Calculated properties

C9H10Br3NO in #2 | r2SCAN+rVV10 | quadrupole coupling size (N) 5.04 MHz | highest NQR line (N) 3.87 MHz
Ni2VAl in Fm-3m, neutral Ni vacancy | DFT (r2SCAN) | change of the net moment by a vacancy 0.00 μB
In3Al2NP4 in #44 | GFN1-xTB (tight binding) | lowest optical phonon at the zone centre (negative if imaginary) 49.80 cm⁻¹
Tl2BiInI6 in #146 | r2SCAN+rVV10 | field gradient Vzz (Bi) 0.79 ×10²¹ V/m² | field gradient's asymmetry (Bi) 0.00 | quadrupole coupling size (Bi) 8.03 MHz | highest NQR line (Bi) 1.34 MHz | field gradient Vzz (In) 0.82 ×10²¹ V/m² | field gradient's asymmetry (In) 0.00
SrCuIn5 in P4/mmm | DFT (r2SCAN) | resistivity times mean free path along worst axis 15.1 ×10⁻¹⁶ Ω m²
CuCdAlTe3 in Cm | strained cells' stresses (r2SCAN+rVV10) | longitudinal modulus, as AMSET was given it 80 GPa
Cd4Te2SeS in #121, electron carriers | r2SCAN + spin-orbit coupling | Seebeck coefficient at 600 K (doping 1e+18 per cm³) -301 μV/K | Seebeck coefficient at 600 K (doping 1e+19 per cm³) -132 μV/K | Seebeck coefficient at 600 K (doping 1e+20 per cm³) -44 μV/K
AuAsSe in #14 | r2SCAN+rVV10 shifted to the HSE06 gap | calculated onset above band gap 0.32 eV | onset of direct absorption at 10 per μm 1.54 eV | direct absorption at 589 nm 42 per μm | efficiency of an ideal solar cell 0.5 μm thick by direct absorption 22.1 %
Ba5Ge2Te2 in #64 | r2SCAN+rVV10 | bulk over shear modulus 1.78 | longitudinal sound speed 3.26 km/s | transverse sound speed 1.85 km/s | mean sound speed 2.05 km/s | Debye temperature 182 K | minimum lattice thermal conductivity 0.34 W/(m K)
zirconium germanate in #141, +1% biaxial strain in the (001) plane, other dimensions held | DFT (r2SCAN) | calculated smallest direct gap 5.018 eV
Zn4O(AsO4)2 in #14, Mo_As, site 4e at 0.34 0.5 0.73 | r2SCAN with HSE06 band edges (remark: further charges may be stable) | zero phonon line (hole capture at charge 0) 3.00 eV | relaxation energy (hole capture at charge 0) 0.99 eV | mean phonon energy (hole capture at charge 0) 71 meV | lower bound on the Huang Rhys factor (hole capture at charge 0) 14.1 | classical barrier to nonradiative capture (hole capture at charge 0) 1.01 eV | emission peak if radiative (hole capture at charge 0) 2.01 eV
SrIrSiO6 in P312 | r2SCAN shifted to the HSE06 gap | refractive index at 589 nm (across c) 3.26 | refractive index at 589 nm (along c) 2.24
strontium pyrovanadate in #2 | r2SCAN shifted to the HSE06 gap | refractive index at 589 nm (at 18° from c) 1.97 | refractive index at 589 nm (at 54° from a) 2.03 | refractive index at 589 nm (at 29° from b) 2.04
LaFe2Al in #166 | HSE12s (remark: doubtful: the cell isn't fully relaxed) | calculated band gap 0.00 eV
PbSe (111) with a hexagonal La (0001) overlayer | r2SCAN+rVV10 | shortest distance across 2.85 Å
Ca2Al3Ge in #25 | DFT (r2SCAN) (remark: metallic, and in good metals electrons carry most of the heat) | bulk over shear modulus 1.39 | longitudinal sound speed 5.94 km/s | transverse sound speed 3.60 km/s | mean sound speed 3.98 km/s | Debye temperature 410 K | minimum lattice thermal conductivity 0.88 W/(m K)